First-principles data

Crystal  Symmetry  Functional  Remark  Result
VMn2Sb3  P63/mmc, hexagonal  r2SCAN meta-GGA  -  net moment 4.71 μB per formula unit
MnGa3  P42/mnm, tetragonal  DFT (PBEsol)  other calculations of this phase find no net moment  net moment 0.98 μB/formula unit
FeNi4  I4/m, tetragonal  r2SCAN meta-GGA  -  magnetic moment 5.82 μB per formula unit
ZrCoPdAl  F-43m, cubic  r2SCAN meta-GGA  -  total magnetic moment 0.00 μB per formula unit
LaRu2Zn3  P6/mmm  r2SCAN meta-GGA  -  magnetic moment 0.00 μB per formula unit
γ′-Ni3Al  -  revTPSS  -  net magnetic moment 0.81 μB per formula unit
SmAg2In  I4/mmm, tetragonal  r2SCAN meta-GGA  -  total magnetic moment 0.00 μB/formula unit
Co4FePt3  I4/mmm, tetragonal  PW91  another spin order may be lower  net magnetic moment 10.83 μB/formula unit